Calculations on orthorhombic TiGeTe4 in Cmc2_1 with r2SCAN+rVV10 and r2SCAN yield a wavenumber ν̃ of the most intense IR line of 202 cm⁻¹, an integrated molar absorption coefficient of the strongest IR band of 340 km/mol, a total IR intensity of 820 km/mol and an ωLO,max of 272 cm⁻¹.

Calculations on Hf2VRu in P4/mmm with TM (remark: not the ground state) yield a magnetization M of 0.56 μB per atom.

Calculations on CsScGeBr6 in P312 with PBEsol (remark: without LO-TO splitting) yield a highest phonon wavenumber at q = 0 (without LO–TO splitting) of 254 cm⁻¹.

Calculations on trigonal RbLiAgF6 in P-31c with r²SCAN yield a formation enthalpy of -1.96 eV atom⁻¹.

With r2SCAN and r2SCAN+rVV10, we obtain for monoclinic aluminium selenide (Al2Se3) in Cc a low-frequency dielectric constant of 8.1.

With HSE06, we obtain for the tetragonal RhAuCu2(110) surface in P4/mmm (3.9 Å thick film) (remark: doubtful: the k-mesh, or the interpolation on it, may be too coarse) a density of states within about 0.2 eV of the Fermi energy of 0.311 states/eV per atom.

Calculations on rhombohedral Cd5STe4 in R3m with r²SCAN yield an atomic volume of 33.2 Å³ per atom.

Calculations on a Zr dopant on a La site in rhombohedral KLaTe2 in R-3m with r2SCAN+rVV10 with HSE06 band edges (remark: further charges may be stable) yield an E_ZPL (hole capture, initial charge 0) of 1.53 eV, a lattice relaxation energy for hole capture by the 0 charge state of 0.25 eV, a mean phonon energy Eph for capture of a hole by the 0 charge state of 16 meV, a lower limit on the Huang–Rhys factor for hole capture by a center of charge 0 of 15.6, a classical barrier for nonradiative hole capture in charge state 0 of 1.63 eV and a PL peak position for radiative hole capture by the 0 charge state of 1.28 eV.

With r2SCAN+U, we obtain for rhombohedral LaCo2PaO6 in R-3 an electron density-of-states effective mass of 6.4 m_e, an effective density of states in the conduction band at 300 K of 4.1e+20 cm⁻³, a splitting between the lowest CB and the next like-spin CB of 0.11 eV, a hole eff. mass of 7.1 m_e, a hole DOS mass mdh of 12 m_e and a NV (300 K) of 9.9e+20 cm⁻³.

With r²SCAN, we obtain for the 193Ir Mössbauer spectrum of Ca3Ir2Ge3 in Cmcm an iridium isomer shift referenced to metallic iridium of 0.66 mm/s.

With r²SCAN, we obtain for rhombohedral BaMgAg2 in R3m a width of the hyperbolic region of 0.00 eV and an interband ε2 averaged over 800–2500 nm of 33.

Calculations on tetragonal Sr2Pd3CuSi4 in P-4m2 with r²SCAN yield an intraband plasma frequency of 5.06 eV, an RMS Fermi velocity of 6.62 ×10⁵ m/s, a resistivity–mean free path product (ρλ) of 13.4 ×10⁻¹⁶ Ω m², a minimum plasma energy ħω_p of 3.93 eV, a maximum plasma frequency of 5.53 eV and a product of bulk resistivity and mean free path (ρ0λ) along the optimal axis of 10.7 ×10⁻¹⁶ Ω m².